Ta4Si2C3 (P-3m1) by r2SCAN => unit cell volume (9 atoms) 114.8 Å³, volume per atom 12.75 Å³
AlB2-type hafnium diboride (P6/mmm) by r2SCAN => unit cell volume (Z = 1) 29.64 Å³
GeN2OSi (P2_1) by PET-OMat-S (machine-learned potential) => unit cell volume 131.6 Å³, number of atoms in the cell 10
Fe5Pd5Pt2 (C2/m) by r2SCAN => volume of the unit cell (24 atoms) 339.1 Å³